According to DFT-r2SCAN, BaRh2Zn2 (Fddd) has a unit cell volume (40 atoms) of 830.8 Å³ and a volume per atom of 20.77 Å³.